According to GGA-PBEsol, tetragonal aluminium phosphide (space group I4̄m2, tetragonal) has a Debye characteristic temperature from elastic data of 535.9 K, an elastic stiffness c11 of 127.8 GPa, an elastic stiffness c12 of 66.23 GPa and an elastic stiffness c44 of 59.72 GPa. In the lab, AlP (F-43m) shows a Debye temperature of 687 K (300 K).
At the r2SCAN+U level, orthorhombic nickel molybdate (space group Cmcm, orthorhombic) shows a volume of 12.7 Å³ per atom.
At the r²SCAN level, cubic Sc₃GaC (space group Pm3̄m, cubic) shows a crystal density of 4.04 g/cm3, a formation energy ΔEcp relative to the most competing phases of -155 meV atom⁻¹, a cohesive energy of 5.29 eV per atom and a density of states at the Fermi level of 0.07 per eV per atom.
At the PBEsol+D3 level, tetragonal lanthanum oxychloride (space group P4/nmm, tetragonal) (pressurized to 4.5 GPa) shows an effective mass of electrons of 0.60 m0.